Calculated properties

Tl2Cr2TeSe6 (C2/m) by r²SCAN+rVV10 -> total spin moment 6.00 μB/formula unit
UPdSb2 (P4/nmm) by r2SCAN -> total spin moment 0.00 μB/formula unit
CoFe2Cu2 (P2/m) by HSE06 (remark: another spin order may be lower) -> total spin moment 8.22 μB/formula unit
NaAuS (P42/ncm) by r²SCAN+rVV10 -> total spin moment 0.00 μB/formula unit
Mg2SeS (P-4m2) by r²SCAN+rVV10 -> total spin moment 0.00 μB/formula unit
Pr7ScNi8Bi8 (F-43m) by HSE06 (remark: 4f moments left out) -> total spin moment 0.00 μB/formula unit
Sr2CoGaN (P4/mmm) by r2SCAN -> total spin moment 0.00 μB/formula unit
Ca2Ag3Zn14 (R-3m) by r2SCAN -> total spin moment 0.00 μB/formula unit
FeRh2Co (I-4m2) by HSE06 -> total spin moment 6.97 μB/formula unit
EuPt4Ag (F-43m) by r2SCAN (remark: the magnetic order is undecided) -> total spin moment 6.83 μB/formula unit
Gd4Lu2Al9SiO23N (C2) by r2SCAN (remark: the magnetic order is undecided) -> total spin moment 0.00 μB/formula unit
CsClO4 (cesium perchlorate) (I-4) by r2SCAN -> total spin moment 0.00 μB/formula unit
Cs2MnMoF6 (P2/c) by r²SCAN+U -> total spin moment 0.00 μB/formula unit
HfTi3Ga2 (Pmc21) by r2SCAN -> total spin moment 0.00 μB/formula unit
Eu2HgCd (Fm-3m) by PBEsol (remark: another spin order may be lower) -> total spin moment 14.11 μB/formula unit
KO3 (potassium ozonide) (P21) by r2SCAN -> total spin moment 0.00 μB/formula unit
MoNiP2 (P63/mmc) by r2SCAN -> total spin moment 0.00 μB/formula unit
WRu2 (Cmcm) by r2SCAN -> total spin moment 0.00 μB/formula unit
GdNi2B2C (gadolinium nickel borocarbide) (I4/mmm) by PBEsol+SOC -> total spin moment 6.95 μB/formula unit
ZnVO3 (Pnma) by HSE06 (remark: other calculations of this phase find no net moment) -> total spin moment 1.0 μB/formula unit
SrLa2WO7 (P21/c) by r2SCAN -> total spin moment 0.00 μB/formula unit
Co4Ag3 (I4/mmm) by HSE06 (remark: another spin order may be lower) -> total spin moment 7.8 μB/formula unit
In3BrCl3 (R3c) by r²SCAN+rVV10 -> total spin moment 0.00 μB/formula unit
LaRh2B2C (I4/mmm) by r2SCAN -> total spin moment 0.00 μB/formula unit